Calculated properties

DFT (PBEsol) run on C1 Hf1 P1 Ti1 (P4/mmm, #123) finished: ⟨ρλ⟩ (orientational average) = 11.65 10⁻¹⁶ Ω m², product of resistivity and electron mean free path in the ab plane = 13.10 10⁻¹⁶ Ω m², c-axis resistivity scaling figure of merit (ρ0λ) = 9.542 10⁻¹⁶ Ω m², ν (Hill average) = 0.226, longitudinal sound speed in the polycrystalline material = 6.529 km/s, transverse acoustic velocity vT in polycrystalline form = 3.886 km/s
DFT (PBEsol) run on Au1 Pd2 Sn1 (P-6m2, #187) (remark: doubtful: it relaxed to a cell whose proportions differ from the given one's by over 8%) finished: ⟨ρλ⟩ (orientational average) = 13.38 10⁻¹⁶ Ω m², product of resistivity and electron mean free path in the ab plane = 13.00 10⁻¹⁶ Ω m², c-axis resistivity scaling figure of merit (ρ0λ) = 14.24 10⁻¹⁶ Ω m², ν (Hill average) = 0.407
DFT (r2SCAN) run on Hf1 N1 W1 (P3m1, #156) finished: ⟨ρλ⟩ (orientational average) = 12.97 10⁻¹⁶ Ω m², product of resistivity and electron mean free path in the ab plane = 13.32 10⁻¹⁶ Ω m², c-axis resistivity scaling figure of merit (ρ0λ) = 12.31 10⁻¹⁶ Ω m², ν (Hill average) = 0.281, longitudinal sound speed in the polycrystalline material = 5.366 km/s, transverse acoustic velocity vT in polycrystalline form = 2.964 km/s
DFT (PBEsol) run on scandium monoselenide (ScSe) (P6₃/mmc, #194), with the lattice vectors of ScTe finished: ⟨ρλ⟩ (orientational average) = 18.28 10⁻¹⁶ Ω m², product of resistivity and electron mean free path in the ab plane = 24.00 10⁻¹⁶ Ω m², c-axis resistivity scaling figure of merit (ρ0λ) = 12.38 10⁻¹⁶ Ω m², ν (Hill average) = 0.153, longitudinal sound speed in the polycrystalline material = 4.010 km/s, transverse acoustic velocity vT in polycrystalline form = 2.567 km/s